Compound, Space group, Method, Result
Ge1 Rh3 Ti2, No. 65, r2SCAN, unscreened Drude plasma frequency ħω_p 4.29 eV; smallest principal value of unscreened ħω_p 2.54 eV; lowest plasmon energy 14.56 eV; absorptance averaged over the solar spectrum in the opaque limit 44 %; visible transmittance T_vis at a film thickness of 10 nm 17 %; spectral width of the indefinite-permittivity range 0.00 eV
Al1 Mg14 Si1, No. 187, r2SCAN, unscreened Drude plasma frequency ħω_p 5.26 eV; smallest principal value of unscreened ħω_p 5.10 eV; lowest plasmon energy 11.76 eV; −Re(ε)/Im(ε) at a wavelength of 633 nm 1.9; absorptance averaged over the solar spectrum in the opaque limit 14 %; visible transmittance T_vis at a film thickness of 10 nm 18 %
As2 La6 S1 Se3, No. 12, r2SCAN+rVV10, unscreened Drude plasma frequency ħω_p 3.66 eV; smallest principal value of unscreened ħω_p 3.38 eV; lowest plasmon energy 1.67 eV; transparency window width above the plasmon energy 0.00 eV; absorptance averaged over the solar spectrum in the opaque limit 54 %; visible transmittance T_vis at a film thickness of 10 nm 73 %
Bi2 In3 Mg2, No. 12, r2SCAN+rVV10, unscreened Drude plasma frequency ħω_p 4.85 eV; smallest principal value of unscreened ħω_p 4.14 eV; lowest plasmon energy 11.40 eV; −Re(ε)/Im(ε) at a wavelength of 633 nm 0.33; absorptance averaged over the solar spectrum in the opaque limit 28 %; visible transmittance T_vis at a film thickness of 10 nm 11 %